Computed values

Formula, Space group, System, Theory, Transition level above valence band (+1/0) [eV], Transition level below conduction band (+1/0) [eV], Transition level above valence band (0/-1) [eV], Transition level below conduction band (0/-1) [eV], Transition level above valence band (-1/-2) [eV], Transition level below conduction band (-1/-2) [eV]
PaRbS3, Pm-3m, W_Pa, r2SCAN+rVV10 with HSE06 band edges, 0.77, 1.35, 0.90, 1.23, 1.12, 1.00